First-principles data

Bi6O8Se (#148) by HSE06 -> cell volume V (hexagonal axes) 912.1 Å³, number of atoms in the cell 45
KNa2AuO2 (#58) by r²SCAN -> unit cell volume 214.4 Å³, number of atoms in the cell 12
CuPt-ordered In0.5Ga0.5P (#160) by r²SCAN -> volume of the unit cell (hexagonal axes, 12 atoms) 275.5 Å³, volume per atom 22.95 Å³
Ti3W2ReSi12 (#21) by r²SCAN -> volume of the conventional unit cell 484.9 Å³, number of atoms in the cell 36, volume per atom 13.47 Å³
RbBa3Ca12Nb16O48 (Pmmm) by r²SCAN -> conventional cell volume 1010 Å³, number of atoms in the cell 80
Sn5STe4 (Imm2) by MACE-MPA-0 (machine-learned potential) -> unit cell volume 633.0 Å³, number of atoms in the cell 20
Mo5Ge2Si3 (#123) by r²SCAN -> unit cell volume 143.7 Å³, number of formula units Z 1
Cu2CaSiS3Se (#8) by r²SCAN+SOC -> unit cell volume 325.8 Å³, number of formula units Z 2